## CoFe₆Si in P4/mmm, (101) slab, outermost layer half a layer of Fe, subsurface 2 Fe and CoSi
DFT-r2SCAN results
local moment on the iron atoms nearest the surface: 2.88 μB
local moment on the cobalt atoms nearest the surface: 1.97 μB

## MnNaO₄Rb₂ in P2₁/m, (101̄) slab, outermost layer Rb, subsurface O
r²SCAN+U results
local moment on the manganese atoms nearest the surface: 1.54 μB

## MnCo2Al4 in R-3m, (01-12) surface, ending in half a plane of Mn over Al
DFT-r2SCAN results
local moment on the manganese atoms nearest the surface: 3.86 μB

## manganese metasilicate in Pbcn, (001) slab, outermost layer O, subsurface SiO
r²SCAN+U results
local moment on the manganese atoms nearest the surface: 3.98 μB